With r2SCAN+rVV10, we obtain for CdNa$_2$Se$_2$ (space group Cc, #9) a total magnetic moment of 0.00 μB per formula unit.

Calculations on AgInMg$_2$S$_4$ (space group Cmmm, #65) with r2SCAN+rVV10 yield a total magnetic moment of 0.00 μB per formula unit.

Calculations on NaNdSe$_2$ (space group R-3m, #166) with r²SCAN (remark: other calculations of this phase find no net moment) yield a total magnetic moment of 3.0 μB per formula unit.

Calculations on Al$_3$CrO$_6$ (space group R3, #146) with r²SCAN yield a total magnetic moment of 0.00 μB per formula unit.

With PBEsol, we obtain for Cu2ZnSiO4 (space group P-3m1) a total magnetic moment of 0.23 μB per formula unit.

With r2SCAN+rVV10, we obtain for YMo2SbO9 (space group C2/c) a total magnetic moment of 0.00 μB per formula unit.

With HSEsol, we obtain for Br$_5$Cs$_2$Lu (space group Pnma, #62) a total magnetic moment of 0.00 μB per formula unit.

Calculations on MgPd2Zn (space group I4/mmm) with r²SCAN yield a total magnetic moment of 0.00 μB per formula unit.